When tetragonal Sr₂MnSbO₆ in #87 is calculated with r²SCAN+U, the bulk modulus B is 150 GPa.
When tetragonal Ag₅Zn₂Sn in #139 is calculated with DFT-r2SCAN, the tin 5p occupation number per atom is 3.4 and the band center ε_5p − EF of occupied Sn states is -3.81 eV.
When rhombohedral GdAuAl₄Ge₂ in #166 is calculated with DFT-r2SCAN, the on-site magnetic moment m_Gd is 7.07 μ_B.
We ran DFT-r2SCAN on orthorhombic Ba₃Au₂Sn₇ in #65 and found that its partial DOS of Ba 5d states at EF per eV and Ba atom is 0.40, its partial DOS of Au 5d states at EF per eV and Au atom is 0.096, its partial DOS of Sn 5s states at EF per eV and Sn atom is 0.063 and its partial DOS of Sn 5p states at EF per eV and Sn atom is 0.42.
We ran DFT-r2SCAN on cubic Sm₃DyN₄ in #221 and found that its CBM effective mass is 0.16 m_e.
When tetragonal Al₅N₂P₂Sb in #119 is calculated with DFT-PBEsol, the E_form is -0.53 eV per atom.
We ran DFT-r2SCAN on hexagonal Zr₃Cu₄Sn₂ in #189 and found that its bulk modulus B is 126 GPa.
When orthorhombic CdSnPAs in #24 is calculated with DFT-r2SCAN, the lowest zone-center optical phonon frequency (negative if imaginary) is 51.12 cm^-1, the mean κ_lat (T = 300 K) is 11.97 W/m-K and the average lattice thermal conductivity of the isotopically pure crystal at room temperature is 12.28 W/m-K.